SrCuSbOSe2 in P21/m, No. 11 by DFT-r2SCAN -> elastic tensor component C46 2.8 GPa
C11H10N2O2 in Cc, No. 9 by r²SCAN+rVV10 -> electron mass parallel to the c-axis 3.2 m_e, electron effective mass perpendicular to the bc plane 23 m_e
ScPt2In in Cmcm, No. 63 by DFT-r2SCAN -> ε1 at 633 nm -5.3, imaginary part of the dielectric function at 633 nm 12
La2Pd12Sb7 in P-3, No. 147 by DFT-r2SCAN -> DOS(EF) (with SOC) 0.33 per eV per atom
BaMg2Bi2 in P-3m1, No. 164 by HSE06 + spin-orbit coupling -> intrinsic electron or hole concentration at 300 K 1.8e+14 cm⁻³, intrinsic electron or hole concentration at 600 K 1.5e+17 cm⁻³, intrinsic electron or hole concentration at 900 K 1.9e+18 cm⁻³
Ti4NbN5 in C2/m by DFT-r2SCAN (remark: metallic, and in good metals electrons carry most of the heat) -> Pugh's ductility index (B/G) 1.60, longitudinal wave velocity 9.56 km/s, shear sound velocity 5.58 km/s, Debye sound velocity vD 6.19 km/s, θD 863 K, lower limit of lattice thermal conductivity 2.5 W/m-K
K3InBi2 in Ibam by r²SCAN+rVV10 -> conduction-band density-of-states effective mass 0.097 m_e, electron effective density of states (Nc) at 300 K 7.6e+17 cm⁻³, energy separation to the next conduction band 0.82 eV, hole effective mass mh* 2.6 m_e, effective hole mass for density of states calculations 6.5 m_e, Nv at 300 K 4.2e+20 cm⁻³
ordered In0.75Ga1.25O3 in Ia-3d, No. 230 by G0W0@r²SCAN (with r²SCAN's spin-orbit coupling added) -> calculated direct QP gap (G₀W₀+SOC) 3.83 eV, calculated energy difference between the lowest direct and fundamental quasiparticle gaps (G₀W₀ including spin–orbit coupling) 0.00 eV
CaCu5-type lanthanum pentanickel by r²SCAN+D4 -> stiffness matrix element C33 288 GPa, stiffness matrix element C44 68.0 GPa, stiffness matrix element C66 52.3 GPa; vs measured: C33 230 GPa (hexagonal), C44 59.9 GPa (hexagonal)
Rb2CdBr3Cl in Immm, No. 71 by r²SCAN+rVV10 -> mh* along b 0.92 m_e, hole mass parallel to the c-axis 6.6 m_e, mh* along a 34 m_e
β-Ga2O3 in C2/m, C on O's site next to Ca on Ga's site by DFT-HSE06 -> metastable trap level Et − Ev (−/0) 3.99 eV, metastable trap depth Ec − Et (−/0) 0.19 eV, metastable trap level Et − Ev (2−/−) 3.37 eV, metastable trap depth Ec − Et (2−/−) 0.81 eV
ZrNb2Te6 in C2/m, sheet, 2 layers by r²SCAN+D3(BJ) (remark: doubtful: the reference from which the result counts may be unsound) -> cleavage energy Ecl 0.3 J m⁻²
Ge_Si at the GaP/Si(001) heterointerface, 1.69 × 10¹⁴ atoms per square centimeter by DFT-HSE06 -> energy on the substitutional site in the interior of Si relative to the main interface site 0.03 eV, E(Si site, 3rd atomic layer of Si) − E(main interface site) 0.04 eV, site energy when replacing a host atom in the second silicon atomic layer, with the main interface site taken as zero 0.00 eV
NaRuF6 in R-3 by DFT-r2SCAN -> mean atomic spin moment of ruthenium including its induced spin density 3 μ_B
Ba3AlN3 in P21/c by DFT-r2SCAN -> mh* along b 1.5 m_e, hole effective mass at 8° from the a axis 1.6 m_e, valence-band hole effective mass at an angle of 8° to the reciprocal axis c* 3.3 m_e
Ca2Zn3InGa4 in C222, No. 21, Na-on-Ca substitution, on 1 of 6 sublattice sites by DFT-r2SCAN -> ΔE_sub 1.5 eV
Ti2CN in R-3m, No. 166, H interstitial by DFT-r2SCAN -> binding energy for single-H insertion -1.58 eV, volume change on inserting one H atom 2.8 Å^3, difference in total cell magnetic moment (with minus without one interstitial H atom) 0.00 μ_B
P6422 TaSi2(10-10) on P-62m Pd2Si(10-10) by r²SCAN+rVV10 -> work of separation (WoS) 3.34 J m⁻², smallest cross-interface atomic separation 2.26 Å, contact potential difference -1.00 eV
chalcopyrite ZnSiSb2, Si vacancy defect, at the allowed chemical potentials that minimize its formation energy by r²SCAN+rVV10 with HSE06 band edges (remark: further charges may be stable) -> ΔHf (EF = E_VBM + Eg/2) 1.52 eV
α-VIr by revTPSS (remark: doubtful: the average over energy may be far from the value at the Fermi level itself, and can even change the other way) -> mean density of states in a window of roughly ±0.2 eV centred on EF 0.607 states/eV per atom
Zr3Pd2ZnAl3 in P-62m, No. 189 by DFT-r2SCAN -> principal EFG component Vzz at the Zr site 5.13 ×10²¹ V/m², ηQ(Zr) 0.56, magnitude of the Zr quadrupole coupling constant 21.9 MHz, highest nuclear quadrupole resonance frequency of zirconium 6.21 MHz, principal EFG component Vzz at the Pd site 8.11 ×10²¹ V/m², ηQ(Pd) 0.00
interface between Sb(0001) and La-terminated X1 oxyorthosilicate-type La2SiO5(010) by r²SCAN+rVV10 -> interface distance d_int 2.51 Å
K2MnI2Br2 in C2/m, No. 12 by r²SCAN+U+rVV10 -> dNN(Mn–Br) 2.58 Å, dNN(Mn–I) 3.01 Å, dNN(K–Br) 3.17 Å
GdZnAsO in P4/nmm, No. 129 by DFT-r2SCAN -> bulk modulus B0 81 GPa
MgV2S6 in C2/m, No. 12, +1.5% (001) biaxial strain by DFT-PBEsol -> cell volume per atom 23 Å³/atom
L21 Fe2TiSi by r²SCAN shifted to the HSE06 gap -> static refractive index n(0) 4.25, ion-clamped dielectric constant 18.0, refractive index at 589 nm 5.20, threshold energy for direct absorption of 1 per micrometer 2.10 eV, calculated onset energy in excess of the band gap Eg 0.18 eV, threshold energy for direct absorption of 10 per micrometer 2.43 eV
RbO3 in P21 by DFT-r2SCAN -> net magnetic moment μ 0.0 μ_B/atom
eldfellite (sodium iron(III) sulfate) by r²SCAN+U -> net magnetic moment μ 0.0 μ_B/atom
Pu2H2I3Br in P3m1, No. 156 by r²SCAN+rVV10 -> E above hull 2 meV atom⁻¹, cohesive energy per atom 3.54 eV per atom, mass density 7.41 g cm⁻³, ΔEf with SOC -1.274 eV per atom
Zn4MnTe4Se in I-4 by r²SCAN+rVV10 -> mean Zn on-site force constant 87 N/m, mean Mn on-site force constant 100 N/m, mean Te on-site force constant 122 N/m, mean Se on-site force constant 130 N/m
LaRh2Si2 in I4/mmm by DFT-r2SCAN -> dNN(Rh–Si) 2.40 Å, dNN(La–Si) 3.21 Å
C18H20Li2O12 in P-1, No. 2 by r²SCAN+rVV10 -> avg. Bader charge (Li) 0.90 e, avg. Bader charge (H) 0.28 e, avg. Bader charge (C) 0.42 e, avg. Bader charge (O) -1.24 e